Compound & Space group & Functional & Result \\
\hline
Cs$_{3}$HF$_{2}$ & P$\bar{3}$m1 & rev-vdW-DF2 & conventional cell volume 174.2 Å³; number of formula units Z 1; volume per atom 29.04 Å³ \\
Sc$_{4}$Ag$_{2}$LiMg & Amm2 & r²SCAN & unit cell volume 333.5 Å³; number of formula units Z 2 \\
AgScSnO$_{4}$ & I$\bar{4}$ & WC & cell volume (14 atoms) 247.2 Å³ \\
Cd$_{2}$ZnSe$_{2}$S & Cm & r²SCAN & volume of the conventional unit cell 305.4 Å³; number of formula units Z 2 \\
PrTi6Sb7O24 & P1 & r²SCAN & cell volume V 502.7 Å³; number of formula units Z 1 \\
AgMnUSe$_{4}$ & Imma & r²SCAN & unit cell volume (28 atoms) 699.2 Å³; volume per atom 24.97 Å³ \\
CaZr27Ti26C54 & P-1 & r²SCAN & unit-cell volume (Z = 1) 1265 Å³; volume per atom 11.71 Å³ \\
CdSnN2 & I41/amd & PET-OMat-S (machine-learned potential) & unit-cell volume 215.1 Å³; number of formula units Z 4 \\